DFT results

Formula, Symmetry, Theory, Volume of the unit cell [Å³], Number of atoms in the cell
YIn₂N₃, P3̄m1, r²SCAN, 79.62, 6